{"compound": "Fe3Se", "space_group": "Cmcm", "method": "HSEsol", "remark": "another spin order may be lower", "magnetic moment [μB/formula unit]": 9.19}
{"compound": "Mn2Al7", "space_group": "C2/m", "method": "r²SCAN", "remark": "another spin order may be lower", "magnetic moment [μB/formula unit]": 4.25}
{"compound": "LaGaO2", "space_group": "R-3m", "method": "r²SCAN", "magnetic moment [μB/formula unit]": 0.00}
{"compound": "Ag2EuSi2", "space_group": "I4/mmm", "method": "PBEsol", "remark": "other calculations of this phase find no net moment", "magnetic moment [μB/formula unit]": 6.74}